Computed values

According to PBE, ThPtSb [P4/nmm, no. 129] has a net magnetic moment of 0.00 μB/formula unit.